We ran r²SCAN + spin-orbit coupling on tetragonal CrGaCl2F (No. 123) and found that its orbital moments (spins along b, Cr) is -0.029 μB.

We ran r²SCAN + spin-orbit coupling on CrFe2Ni (I4/mmm) and found that its orbital moments (spins along c, Ni) is 0.023 μB and its orbital moments (spins along a, Ni) is 0.027 μB.

When tetragonal Ga3Ni12Hf (No. 123) is calculated with r²SCAN + spin-orbit coupling, the orbital moments (spins along c, Hf) is -0.002 μB and the orbital moments (spins along a, Hf) is -0.002 μB.

When Y2Fe3Si (P63/mmc) is calculated with r²SCAN + spin-orbit coupling, the orbital moments (spins along c, Y) is -0.002 μB and the orbital moments (spins along a, Y) is -0.002 μB.

When orthorhombic PtPd2Co4 (No. 65) is calculated with r²SCAN + spin-orbit coupling, the orbital moments (spins along a, Pd) is 0.029 μB.

We ran r²SCAN + spin-orbit coupling on Zr3Mn2Ni (P4/mmm) and found that its orbital moments (spins along c, Ni) is 0.022 μB and its orbital moments (spins along a, Ni) is 0.028 μB.

When orthorhombic CoSe2 (No. 58) is calculated with r²SCAN + spin-orbit coupling, the orbital moments (spins along b, Co) is 0.051 μB, the orbital moments (spins along b, Se) is 0.005 μB, the orbital moments (spins along c, Co) is 0.052 μB and the orbital moments (spins along c, Se) is 0.003 μB.

We ran r²SCAN + spin-orbit coupling on A15 IrCr3 and found that its orbital moments (spins along [1 −1 −1], Cr) is 0.011 μB.